Crystal; Space group; Method; Result
AlVTi₂N₂; Imm2; r²SCAN; cell volume V (12 atoms) 140.7 Å³
antimony(III) selenide (Sb₂Se₃); Pnma; PET-MAD-S 1.6+D3(BJ) (machine-learned potential); "cell volume V 557.5 Å³; number of formula units Z 4; volume per atom 27.88 Å³"
Zn₃SSe₂; Immm; GGA-PBEsol; cell volume V (Z = 2) 210.3 Å³
Fe₂NaO₄; P2/m; r2SCAN+U; "cell volume V 81.55 Å³; number of atoms in the cell 7"
Sn2Hg2SSeTe2; R3m; GGA-PBEsol; cell volume V (hexagonal axes, 24 atoms) 623.5 Å³
AlGaP2; R3m; PET-OMat-S (machine-learned potential); "cell volume V (hexagonal axes, 12 atoms) 250.5 Å³; volume per atom 20.88 Å³"
ZnIr₂Hf₃Sb₄; I4̄2d; r²SCAN; "cell volume V 819.6 Å³; number of atoms in the cell 40; volume per atom 20.49 Å³"
Zn₁₂Tm; I4/mmm; r²SCAN; "cell volume V 388.2 Å³; number of atoms in the cell 26"
CuPtMg₂; Fm3̄m; PET-MAD-S 1.6 (machine-learned potential); "cell volume V 244.0 Å³; number of formula units Z 4"
CaV2Cl6; P-31m; r2SCAN+U; "cell volume V (Z = 1) 211.7 Å³; volume per atom 23.52 Å³"
Mn2Se3; C2/m; r2SCAN+rVV10; cell volume V (20 atoms) 422.4 Å³
ordered In₀.₅Ga₀.₅P; R3̄m; GGA-PBEsol; "cell volume V (hexagonal axes, 12 atoms) 220.3 Å³; volume per atom 18.36 Å³"
AlGa₂As₃; C2; GGA-PBEsol; cell volume V (24 atoms) 552.2 Å³
Sn₃Ge₂SiN₈; Pm; r²SCAN; "cell volume V 197.4 Å³; number of atoms in the cell 14; volume per atom 14.10 Å³"
YV2Ga2; I4/mmm; GAM; "cell volume V 176.5 Å³; number of formula units Z 2"
YCaSi₂; Pmn2₁; r²SCAN; "cell volume V 180.6 Å³; number of atoms in the cell 8"
ZnZrSc₂; P4mm; GGA-PBEsol; "cell volume V (4 atoms) 82.86 Å³; volume per atom 20.71 Å³"
ScYN₂; P4/mmm; LDA; "cell volume V 50.22 Å³; number of formula units Z 1; volume per atom 12.56 Å³"
zincblende silver(I) iodide; -; PBE+D3(BJ); "cell volume V (8 atoms) 274.2 Å³; volume per atom 34.27 Å³"
Ru₂Ba₃O₇; I4/mmm; r²SCAN; "cell volume V (24 atoms) 345.1 Å³; volume per atom 14.38 Å³"
PbCdTeO₆; P312; HSE; "cell volume V 121.4 Å³; number of formula units Z 1"
CrLaSe₂Cl; Cmcm; r²SCAN; cell volume V (20 atoms) 480.6 Å³
SnGe₄Se₃Te₂; R3m; PET-OMAD-S (machine-learned potential); "cell volume V (hexagonal axes) 734.4 Å³; number of formula units Z 3"
Mn₅FeGeGa; Amm2; GGA-PBEsol; "cell volume V 183.1 Å³; number of atoms in the cell 16"
Cu₅NaS₃; P6₃22; r²SCAN; "cell volume V 288.9 Å³; number of formula units Z 2"
AuCuNbTi; P4mm; r²SCAN; "cell volume V 63.56 Å³; number of formula units Z 1"
HfZrS₄; P4̄m2; GGA-PBE; "cell volume V 123.8 Å³; number of formula units Z 1; volume per atom 20.63 Å³"
Ga₅Cu₃La₂; Ibam; r²SCAN; cell volume V (Z = 4) 746.0 Å³
Al₃CoAg₂Mo₂; P4mm; GGA-PBEsol; "cell volume V (Z = 1) 118.0 Å³; volume per atom 14.75 Å³"
zincblende tin carbide; F4̄3m; r²SCAN; cell volume V (8 atoms) 128.7 Å³
In₃Zn₂Pt₄Ni₇N₂; P4/mmm; r²SCAN; "cell volume V 231.3 Å³; number of atoms in the cell 18"
Bi₂SnSr₂; Cmc2₁; r2SCAN+rVV10; cell volume V (20 atoms) 717.4 Å³